Calculated properties

Ag₂GeSeTe₂ (Cmc2₁, no. 36) was studied in r2SCAN+D3(BJ), where its cell volume V equals 691.1 Å³ and its number of formula units Z equals 4.
Within SevenNet-0 (machine-learned potential), RhNi₃ (P6₃/mmc, no. 194) is found to have a cell volume V of 94.61 Å³ and a number of formula units Z of 2.